First-principles data

formula; symmetry; case; functional; remark; result; measured
A15 trimolybdenum silicide (Mo3Si); Pm-3n; -; PBEsol+DMFT; -; Sommerfeld coefficient 4.972 mJ/(mol K²); -
CoRu; Pmma; -; r2SCAN meta-GGA; -; "heat capacity C_v at 50 K 8.0 J/(mol K); heat capacity C_v at 100 K 27.2 J/(mol K); heat capacity C_v at 200 K 42.2 J/(mol K); heat capacity C_v at 298 K 46.2 J/(mol K); heat capacity C_v at 600 K 49.0 J/(mol K); heat capacity C_v at 1000 K 49.6 J/(mol K)"; -
amorphous As25Sb14Se61; -; -; r²SCAN+rVV10; a learned potential made the glass; "S_vib at room temperature 5.20 k_B per atom; phonon zero-point energy 24.6 meV/atom"; -
triclinic Mo2Al13; P-1; -; r2SCAN meta-GGA; -; "distance to the convex hull 118 meV/atom; cohesion energy 3.96 eV per atom; DOS(E_F) 0.24 per eV per atom; band value of the electronic specific heat coefficient 8.4 mJ/(mol K²); theoretical density 3.77 g/cm^3"; -
monoclinic Cu2Ag2Au5; C2/m; -; r2SCAN meta-GGA; -; "distance to the convex hull 50 meV/atom; cohesion energy 3.42 eV per atom; DOS(E_F) 0.27 per eV per atom; band value of the electronic specific heat coefficient 5.67 mJ/(mol K²); theoretical density 15.07 g/cm^3; ΔH_f (incl. SOC) -0.021 eV per atom"; -
monoclinic LaC; C2/m; -; r²SCAN+rVV10; -; "distance to the convex hull 7 meV/atom; cohesion energy 6.25 eV per atom; DOS(E_F) 0.52 per eV per atom; band value of the electronic specific heat coefficient 2.46 mJ/(mol K²); theoretical density 5.06 g/cm^3"; -
L12 PtNi3; -; -; PBEsol+DMFT; -; Sommerfeld coefficient 41.00 mJ/(mol K²); -
trigonal Sr3Mn2FeO9; P-3m1; -; r²SCAN+U; -; "distance to the convex hull 29 meV/atom; DOS(E_F) 0.22 per eV per atom; band value of the electronic specific heat coefficient 7.8 mJ/(mol K²); theoretical density 5.54 g/cm^3"; -
tetragonal CaAg2Ge2; P4/nmm; -; r2SCAN meta-GGA; -; "distance to the convex hull 112 meV/atom; cohesion energy 3.34 eV per atom; DOS(E_F) 0.36 per eV per atom; band value of the electronic specific heat coefficient 4.25 mJ/(mol K²); theoretical density 6.45 g/cm^3"; -
ScZrPd14; P4/mmm; -; r2SCAN meta-GGA; -; "distance to the convex hull 29 meV/atom; cohesion energy 4.64 eV per atom; DOS(E_F) 0.85 per eV per atom; band value of the electronic specific heat coefficient 32.2 mJ/(mol K²); theoretical density 10.94 g/cm^3"; -
cubic NbNi5; F-43m; -; r2SCAN meta-GGA; -; "distance to the convex hull 11 meV/atom; cohesion energy 5.13 eV per atom; DOS(E_F) 0.59 per eV per atom; band value of the electronic specific heat coefficient 8.40 mJ/(mol K²); theoretical density 9.21 g/cm^3"; -
trigonal TiHg2; P-3m1; -; r²SCAN, harmonic, at constant volume; -; C_V(298 K) from r2SCAN harmonic phonons 73.2 J/(mol K); -
tetragonal Cu5CoAl4; P4/mmm; -; PBEsol+DMFT; -; Sommerfeld coefficient 14.40 mJ/(mol K²); -
monoclinic YAgW2O8; P2/c; -; r2SCAN meta-GGA; -; "heat capacity C_v at 50 K 53 J/(mol K); heat capacity C_v at 100 K 110 J/(mol K); heat capacity C_v at 200 K 186 J/(mol K); heat capacity C_v at 298 K 227 J/(mol K); heat capacity C_v at 600 K 275 J/(mol K); heat capacity C_v at 1000 K 290 J/(mol K)"; -
monoclinic Sr4NiAu; C2/c; -; r2SCAN meta-GGA; -; "distance to the convex hull 113 meV/atom; cohesion energy 2.74 eV per atom; DOS(E_F) 0.62 per eV per atom; band value of the electronic specific heat coefficient 8.76 mJ/(mol K²); theoretical density 4.76 g/cm^3; ΔH_f (incl. SOC) -0.201 eV per atom"; -
tetragonal CsN3; I4/mcm; -; r2SCAN meta-GGA; -; "vibrational contribution to the entropy at 50 K 27.6 J/(mol K); vibrational contribution to the entropy at 100 K 61.2 J/(mol K); vibrational contribution to the entropy at 200 K 104.4 J/(mol K); vibrational contribution to the entropy at 298 K 132.4 J/(mol K); vibrational contribution to the entropy at 600 K 187.6 J/(mol K); vibrational contribution to the entropy at 1000 K 232.8 J/(mol K)"; standard entropy 134 J/(mol K) (tetragonal)
trigonal AuGeNbO5; P3; -; PET-MAD, harmonic, at constant volume, on a structure that the potential relaxed and DFT didn't; -; harmonic phonon heat capacity at 298 K calculated with a machine-learned potential 152.0 J/(mol K); -
orthorhombic Y2FeB6; Pbam; -; r2SCAN meta-GGA; -; "distance to the convex hull 8 meV/atom; cohesion energy 6.16 eV per atom; DOS(E_F) 0.11 per eV per atom; band value of the electronic specific heat coefficient 2.43 mJ/(mol K²); theoretical density 5.35 g/cm^3"; -
NiAs-type chromium(II) telluride (CrTe); P63/mmc; -; r2SCAN meta-GGA; -; "vibrational contribution to the entropy at 50 K 11.8 J/(mol K); vibrational contribution to the entropy at 100 K 33.2 J/(mol K); vibrational contribution to the entropy at 200 K 63.4 J/(mol K); vibrational contribution to the entropy at 298 K 82.4 J/(mol K); vibrational contribution to the entropy at 600 K 116.6 J/(mol K); vibrational contribution to the entropy at 1000 K 142.0 J/(mol K)"; -
MnSbO4; Cm; -; r²SCAN+U; -; "distance to the convex hull 98 meV/atom; DOS(E_F) 0.05 per eV per atom; band value of the electronic specific heat coefficient 0.72 mJ/(mol K²); theoretical density 5.39 g/cm^3; ΔH_f (incl. SOC) -1.724 eV per atom"; -
ZrFeGa5; P4/mmm; -; r2SCAN meta-GGA; -; "distance to the convex hull 5 meV/atom; cohesion energy 3.85 eV per atom; DOS(E_F) 0.36 per eV per atom; band value of the electronic specific heat coefficient 5.88 mJ/(mol K²); theoretical density 7.28 g/cm^3"; -
beta-aluminum trifluoride (AlF3); -; -; r2SCAN meta-GGA; -; "heat capacity C_v at 50 K 6.8 J/(mol K); heat capacity C_v at 100 K 25.2 J/(mol K); heat capacity C_v at 200 K 56.0 J/(mol K); heat capacity C_v at 298 K 73.6 J/(mol K); heat capacity C_v at 600 K 91.6 J/(mol K); heat capacity C_v at 1000 K 96.8 J/(mol K)"; AlF3 (R-3c): heat capacity 75.1 J/(mol K) (298 K)
CaPd2Au4; I4/mmm; (101) surface, 4.2 Å film; PBEsol+DMFT; -; Sommerfeld coefficient 5.859 mJ/(mol K²); -
LuB2C2; P4/mbm; -; r2SCAN meta-GGA; -; "distance to the convex hull 30 meV/atom; cohesion energy 6.87 eV per atom; DOS(E_F) 0.15 per eV per atom; band value of the electronic specific heat coefficient 1.80 mJ/(mol K²); theoretical density 7.57 g/cm^3"; -